Calculated properties

## C5H10N10O2 in P-1
r²SCAN+D3(BJ)-ATM results
cell volume V (Z = 2): 551.0 Å³
volume per atom: 10.20 Å³

## Cu1 Ga1 I4 in I-4, #82
r²SCAN+rVV10 results
volume of the conventional unit cell: 422.6 Å³
number of atoms in the cell: 12
volume per atom: 35.22 Å³

## Li1 Mg1 Pd1 Sb1 in F-43m, #216
DFT (r2SCAN) results
unit cell volume (16 atoms): 275.0 Å³

## EuTl3 in P63/mmc
DFT (r2SCAN) results
unit cell volume: 229.5 Å³
number of atoms in the cell: 8

## Hg1 S2 Sn1 in P-1, #2
SevenNet-0 (machine-learned potential) results
remark: doubtful
conventional cell volume (8 atoms): 205.2 Å³
volume per atom: 25.65 Å³

## ordered ZnS0.5Se0.5 in P-4m2, #115
DFT-PBE results
unit cell volume: 87.15 Å³
number of atoms in the cell: 4

## Fe11 Na1 O16 in Cm, #8
r²SCAN+U results
unit cell volume: 614.9 Å³
number of formula units Z: 2

## Rb4BaU3O12 in R-3m
r²SCAN+rVV10 results
cell volume V (hexagonal axes): 1045 Å³
number of atoms in the cell: 60
volume per atom: 17.41 Å³

## CsRbAg6Te4 in C2/m
SCAN+rVV10 results
volume of the unit cell: 848.6 Å³
number of atoms in the cell: 24

## Al3 Hf2 Nb2 in P6/mmm, #191
DFT-PBEsol results
conventional cell volume (Z = 1): 122.8 Å³
volume per atom: 17.55 Å³

## Al1 Ga1 Ni3 Zn2 in C2/m, #12
MACE-MPA-0 (machine-learned potential) results
unit cell volume: 188.9 Å³
number of formula units Z: 2

## Al1 In1 O3 in R32, #155
DFT-PBEsol results
unit-cell volume (hexagonal axes): 317.7 Å³
number of formula units Z: 6

## C2 Fe1 Y2 in C2/m, #12
PET-OMat-S (machine-learned potential) results
unit cell volume (Z = 4): 311.8 Å³
volume per atom: 15.59 Å³

## Nb1 Si4 Ti1 in F222, #22
DFT-PBEsol results
volume of the unit cell: 338.3 Å³
number of formula units Z: 4

## Li1 Sb2 Sn1 Tl1 in P-4m2, #115
DFT-PBE results
unit cell volume: 178.4 Å³
number of formula units Z: 1
volume per atom: 35.68 Å³

## C1 Si12 Sn3 in I-4m2, #119
GFN1-xTB (tight binding) results
unit cell volume (Z = 2): 690.6 Å³
volume per atom: 21.58 Å³